According to PBE, Mg2CrTl5B2 (P4/mbm) has a unit cell volume (Z = 2) of 452.4 Å³ and a volume per atom of 22.62 Å³.

According to HSE06, HfIn2Li2Zn (I4mm, no. 107) has a unit cell volume (24 atoms) of 436.6 Å³ and a volume per atom of 18.19 Å³.

At the AM05 level, Al3NiW2 (R-3m, no. 166) shows a unit cell volume (hexagonal axes, 18 atoms) of 243.1 Å³.

According to HSE06, Cr3Rh20V (Fmm2, no. 42) has a unit cell volume (Z = 4) of 1260 Å³.

According to HSEsol, Pt5Sn (P-1) has a unit cell volume (Z = 1) of 92.93 Å³ and a volume per atom of 15.49 Å³.

According to r2SCAN, Ni2Co3O8 (C2/m) has a unit cell volume (26 atoms) of 239.7 Å³.

According to r²SCAN+rVV10, TiRuP (P-62m) has a unit cell volume of 122.1 Å³ and a number of formula units Z of 3.

According to PBEsol, K2CdBrCl3 (Cm) has a unit cell volume (Z = 2) of 398.6 Å³.

According to SevenNet-l3i5 (machine-learned potential), MoO6W (Cmm2, no. 35) has a unit cell volume of 466.2 Å³ and a number of formula units Z of 4.

According to WC, ordered SnSe0.6Te0.4 (Immm, no. 71) has a unit cell volume (20 atoms) of 578.6 Å³.

According to HISS, HfSiTi (P4/nmm, no. 129) has a unit cell volume of 102.3 Å³ and a number of atoms in the cell of 6.

At the r2SCAN level, Ta2MoO8 (Cmm2) shows a unit cell volume (Z = 2) of 305.1 Å³ and a volume per atom of 13.87 Å³.

According to HISS, Ca3O5S (Imm2, no. 44) has a unit cell volume (Z = 2) of 257.9 Å³ and a volume per atom of 14.33 Å³.

At the AM05 level, half-Heusler BiGdPd shows a unit cell volume of 296.5 Å³ and a number of atoms in the cell of 12.

At the optB88-vdW level, ordered Si0.75Ge0.25O2 (R-3, no. 148) shows a unit cell volume (hexagonal axes) of 287.6 Å³, a number of atoms in the cell of 36 and a volume per atom of 7.989 Å³.

According to PET-MAD-S 1.6 (machine-learned potential), As2In6P3Sb (P31m, no. 157) has a unit cell volume of 336.2 Å³ and a number of formula units Z of 1.